intermetallic Sr4Cu2Al3 [C2/m, monoclinic] by r2SCAN => elastic tensor component C11 39.7 GPa, elastic tensor component C12 23.9 GPa, elastic tensor component C13 18.0 GPa, elastic tensor component C22 68.6 GPa, elastic tensor component C23 16.6 GPa, elastic tensor component C33 44.0 GPa
In2Te3 [Cc] by r2SCAN+rVV10 => elastic tensor component C11 39.8 GPa, elastic tensor component C12 16.3 GPa, elastic tensor component C13 9.7 GPa, elastic tensor component C22 42.8 GPa, elastic tensor component C23 11.6 GPa, elastic tensor component C33 62.0 GPa
BaCa8 [I4/mmm] by r2SCAN => elastic tensor component C11 31.5 GPa, elastic tensor component C12 2.6 GPa, elastic tensor component C13 13.5 GPa, elastic tensor component C33 21.2 GPa, elastic tensor component C44 14.2 GPa, elastic tensor component C66 3.7 GPa
SrNiZrS3 (strontium nickel zirconium sulfide) [Cmcm, orthorhombic] by r2SCAN => elastic tensor component C44 15.6 GPa, elastic tensor component C55 40.3 GPa, elastic tensor component C66 54.1 GPa